| crystal | theory | remark | theoretical slab gap [eV] |
|---|---|---|---|
| amorphous SiO₂/predominantly crystalline HfO₂ with an oxide layer of 50% barium and 50% tungsten | r2SCAN with HSE06's opening | a learned potential made the glass | 4.099 |